First-principles data

* Ba<sub>2</sub>Au<sub>3</sub>Sn (No. 44): DFT-r2SCAN plasma frequency 2.79 eV, rms Fermi velocity 4.35 ×10⁵ m/s, resistivity times mean free path 29.9 ×10⁻¹⁶ Ω m², lowest plasma frequency 2.28 eV, highest plasma frequency 3.47 eV, resistivity times mean free path along best axis 19.2 ×10⁻¹⁶ Ω m²
* BiSi<sub>2</sub>O<sub>4</sub> (No. 155): r2SCAN+rVV10 net moment 0.00 μB/atom